At the r²SCAN level, CoMnPtV in Pmmm, #47 (remark: doubtful) shows a magnetic moment of 2.80 μB/formula unit.

According to GGA-PBEsol, CsRbSe in P4/nmm, #129 has a magnetic moment of 0.00 μB/formula unit.

At the r2SCAN+U level, Fe3Li3Na3O16P4 in I2_13, #199 (remark: the magnetic order is undecided) shows a magnetic moment of 0.00 μB/formula unit.

At the r²SCAN level, LiReOs2 in Fm-3m shows a magnetic moment of 0.00 μB/formula unit.

According to HSE, Cu2Ga2Si3P4Se4 in P-4 has a magnetic moment of 0.00 μB/formula unit.

According to r²SCAN, Mg2Pt13Ag5 in R3m has a magnetic moment of 0.00 μB/formula unit.

At the r²SCAN level, Heusler ScNi2Sn in Fm-3m shows a magnetic moment of 0.00 μB/formula unit.

At the HSE level, H6KMnNa in I-4m2, #119 (remark: another spin order may be lower) shows a magnetic moment of 3.00 μB/formula unit.

According to BEEF-vdW, Cr2Ru3Sn in P4/mmm, #123 (remark: another spin order may be lower) has a magnetic moment of 3.40 μB/formula unit.

According to r²SCAN, AlAs2Ga in R3m, #160 has a magnetic moment of 0.00 μB/formula unit.

At the r2SCAN+U level, F8NaSr2U in I4/mmm, #139 (remark: the magnetic order is undecided) shows a magnetic moment of 3.0 μB/formula unit.

At the r²SCAN level, FeIr3 in Pmmn, #59 shows a magnetic moment of 0.00 μB/formula unit.

According to HSE, BiNi2 in Fd-3m, #227 (remark: another spin order may be lower) has a magnetic moment of 0.97 μB/formula unit.

At the r²SCAN level, OOsRe3 in P-3m1, #164 shows a magnetic moment of 0.00 μB/formula unit.

According to r²SCAN, FeGdGe2Mn in I-4m2, #119 has a magnetic moment of 0.00 μB/formula unit.

According to PBEsol+SOC, EuTiO3Cl in C2/m has a magnetic moment of 5.96 μB/formula unit.

At the r2SCAN+rVV10 level, As2Cd4Cs5I3Te2 in P4/mmm, #123 shows a magnetic moment of 0.00 μB/formula unit.

According to r²SCAN, Li4AgCl5 in I-4 has a magnetic moment of 0.00 μB/formula unit.

At the r²SCAN level, CMn2PaSi2 in P4/mmm, #123 shows a magnetic moment of 0.00 μB/formula unit.

According to r²SCAN, Ge2TeZn in P-3m1, #164 has a magnetic moment of 0.00 μB/formula unit.

According to PBEsol+SOC, Fe3Ni in Immm, #71 has a magnetic moment of 8.24 μB/formula unit.

According to r2SCAN+rVV10, cubic potassium magnesium chloride has a magnetic moment of 0.00 μB/formula unit.

According to r2SCAN+rVV10, O3ScV in Pnma, #62 (remark: the magnetic order is undecided) has a magnetic moment of 2.0 μB/formula unit.

According to r²SCAN, CuHPO4 (copper hydrogen phosphate) in R-3, #148 has a magnetic moment of 0.00 μB/formula unit.

At the r2SCAN+U level, Co3FeNa4O8 in R-3m, #166 (remark: the magnetic order is undecided) shows a magnetic moment of 1.00 μB/formula unit.

According to r2SCAN+U, LiFe2F6 in P42nm has a magnetic moment of 0.00 μB/formula unit.

At the r²SCAN level, Cr2F9PbTl in C2/c, #15 shows a magnetic moment of 0.00 μB/formula unit.

According to PBE+U, infinite-layer CaFeO2 in P4/mmm, #123 (remark: other calculations of this phase find no net moment) has a magnetic moment of 3.88 μB/formula unit.

According to r²SCAN, B3EuO6 in R3, #146 has a magnetic moment of 6.0 μB/formula unit.

According to r2SCANh, Mg3S4Zn in Pmn2_1, #31 has a magnetic moment of 0.00 μB/formula unit.

At the r2SCAN+D4 level, B20LiN20 in P-1, #2 (remark: the magnetic order is undecided) shows a magnetic moment of 1.00 μB/formula unit.

According to HSE, CoIrSc2 in Fm-3m, #225 has a magnetic moment of 0.37 μB/formula unit.